DFT results

| Formula | Space group | Method | Result |
|---|---|---|---|
| tetragonal MgPt<sub>2</sub>Al | P4/mmm | r²SCAN | hull distance 0.0 meV per atom; cohesive energy E<sub>c</sub> 5.19 eV/atom; D(E<sub>F</sub>) 0.24 per eV per atom; unrenormalised electronic heat capacity coefficient 2.28 mJ/(mol K²); crystallographic density D<sub>x</sub> 12.24 g cm⁻³; energy of formation including the spin-orbit interaction -0.995 eV/atom |
| orthorhombic InSbSe | Pnma | r²SCAN+rVV10, harmonic | upper bound over lower bound of the lowest forbidden phonon frequency range (DFT-r2SCAN, 1 if there is none) 1.23; vibrational zero-point energy at the r²SCAN level 22.5 meV per atom; vibrational entropy S<sub>vib</sub> at 298 K (r2SCAN) 128.4 J/(mol K) |